crystal; functional; lowest ω_opt(Γ) (< 0 if imaginary) [cm^-1]
omega-phase Ti; MEAM (force field); 75.31